compound	space group	functional	result
MgZnSeS	P3m1	HSE	net moment 0.00 μB/formula unit
Ni2MnF6	Cmmm	GGA-PBE	total spin moment per formula unit 3.00 μB
Ba2CoCuO6	P-3m1	LDA	total magnetic moment per formula unit 0.18 μB
Cr5Ge	R-3m	r²SCAN	total magnetic moment per formula unit 0.00 Bohr magnetons